Computed values

[r2SCAN+rVV10] SnGeTe3 (P-31m, #162): conventional cell volume (Z = 2) = 317.9 Å³